Simulation summary

We ran r²SCAN+rVV10 on RaPoI in Immm, No. 71 and found that its electron mass (along b) is 0.089 m_e and its electron mass (along a) is 9.0 m_e. When NaLi2AcAs2 in P-3m1, No. 164 is calculated with r2SCAN meta-GGA, the electron mass (in the ab plane) is 0.40 m_e and the electron mass (along c) is 1.4 m_e. When C7H12Cl3CuNO in P-1 is calculated with r²SCAN+rVV10, the electron mass (along c) is 7.8 m_e. We ran r²SCAN+U+rVV10 on HgMnTc2O8 in P-3m1, No. 164 and found that its electron mass (in the ab plane) is 3.6 m_e and its electron mass (along c) is 14 m_e. We ran r²SCAN+rVV10 on (C6H6O2)(C10H2N4) in P-1, No. 2 and found that its electron mass (at 10° from b) is 1.2 m_e, its electron mass (at 4° from [10−1]) is 2.6 m_e and its electron mass (at 21° from [101]) is 5.0 m_e. We ran r2SCAN meta-GGA on Li4AlOsO6 in C2, No. 5 and found that its electron mass (along b) is 4.3 m_e, its electron mass (at 4° from a) is 13 m_e and its electron mass (at 4° from the normal to the ab plane) is 40 m_e. When Zn3Al2Cr12Se24 in I-4m2 is calculated with r2SCAN meta-GGA, the electron mass (in the ab plane) is 0.41 m_e and the electron mass (along c) is 0.55 m_e. We ran r²SCAN+rVV10 on Ba2MgNpS5 in Cmc21, No. 36 and found that its electron mass (along a) is 3.8 m_e and its electron mass (along b) is 33 m_e. We ran r2SCAN meta-GGA on Cs2PbGeO4 in Pmmn, No. 59 and found that its electron mass (along b) is 0.90 m_e, its electron mass (along a) is 1.6 m_e and its electron mass (along c) is 2.0 m_e. When K2CaCu2Cl6 in C2/m, No. 12 is calculated with r²SCAN+rVV10, the electron mass (along b) is 0.46 m_e, the electron mass (at 8° from a) is 0.54 m_e and the electron mass (at 8° from the normal to the ab plane) is 0.64 m_e. When C32H36Cl2N4O4Ru in P-1, No. 2 is calculated with r²SCAN+rVV10, the electron mass (along b) is 2.3 m_e and the electron mass (at 10° from the normal to the ab plane) is 39 m_e. When Tm6SeO12 in R-3, No. 148 is calculated with r2SCAN meta-GGA, the electron mass (in the ab plane) is 0.90 m_e and the electron mass (along c) is 1.3 m_e. We ran r2SCAN meta-GGA on BiGa2AlO6 in C2/c, No. 15 and found that its electron mass (along b) is 0.79 m_e, its electron mass (along c) is 1.0 m_e and its electron mass (normal to the bc plane) is 4.7 m_e. We ran r2SCAN meta-GGA on inverse spinel Mg2SnO4 in Imma, No. 74 and found that its electron mass (along b) is 0.32 m_e, its electron mass (along c) is 0.33 m_e and its electron mass (along a) is 0.36 m_e. We ran r2SCAN meta-GGA on AgBiSeF2 in Cmcm, No. 63 and found that its electron mass (along a) is 0.32 m_e, its electron mass (along c) is 0.62 m_e and its electron mass (along b) is 0.71 m_e. We ran r²SCAN+rVV10 on C12H18Br2 in P21/c and found that its electron mass (at 20° from the normal to the ab plane) is 0.73 m_e, its electron mass (at 20° from a) is 2.8 m_e and its electron mass (along b) is 13 m_e. We ran r2SCAN meta-GGA on LaAuS2 in Pbcm and found that its electron mass (along c) is 0.29 m_e, its electron mass (along b) is 0.51 m_e and its electron mass (along a) is 3.5 m_e. We ran r²SCAN+rVV10 on C21H48N3NaZn in P1, No. 1 and found that its electron mass (at 9° from [11−1]) is 1.7 m_e, its electron mass (at 14° from [1−10]) is 2.9 m_e and its electron mass (at 15° from [101]) is 3.1 m_e. We ran r²SCAN+U on Mn4Nb2O9 in Cc, No. 9 and found that its electron mass (at 11° from a) is 7.0 m_e, its electron mass (along b) is 8.0 m_e and its electron mass (at 11° from the normal to the ab plane) is 16 m_e. We ran r2SCAN meta-GGA on RbBa2Nb3O10 in P4/mmm, No. 123 and found that its electron mass (in the ab plane) is 0.30 m_e. When CaIn2P2 in P63/mmc, No. 194 is calculated with r2SCAN meta-GGA, the electron mass (in the ab plane) is 0.34 m_e and the electron mass (along c) is 0.22 m_e. When K3GdNb2O8 in P-3m1, No. 164 is calculated with r2SCAN meta-GGA, the electron mass (in the ab plane) is 0.92 m_e and the electron mass (along c) is 2.0 m_e. We ran r²SCAN+rVV10 on C18H17NO4 in P21, No. 4 and found that its electron mass (along a) is 3.4 m_e. We ran r²SCAN+U on MgFeSnO4 in Imma, No. 74 and found that its electron mass (along b) is 0.34 m_e, its electron mass (along c) is 0.36 m_e and its electron mass (along a) is 0.39 m_e.